InGe (F-43m) / SevenNet-0 (machine-learned potential) / cell volume 242.1 Å³ / number of formula units Z 4
SrCa3S4 (R-3m) / PBEsol / cell volume (hexagonal axes) 561.0 Å³ / number of atoms in the cell 24 / volume per atom 23.37 Å³
TiCdTl2Te4 (No. 121) / PBE / cell volume (16 atoms) 537.1 Å³ / volume per atom 33.57 Å³
SnCdPbS3 (No. 156) / PBEsol / cell volume (Z = 1) 137.9 Å³
WSiC2 (No. 160) / PET-OMAD-S (machine-learned potential) / cell volume (hexagonal axes, Z = 3) 138.0 Å³ / volume per atom 11.50 Å³
Ga2CrSe4 (No. 164) / rVV10 / cell volume (Z = 1) 171.4 Å³
SiSSe (No. 25) / LDA / cell volume 64.59 Å³ / number of formula units Z 1 / volume per atom 21.53 Å³
SnNbS2Se2 (No. 2) / HSE06+D3(BJ) / cell volume 131.5 Å³ / number of formula units Z 1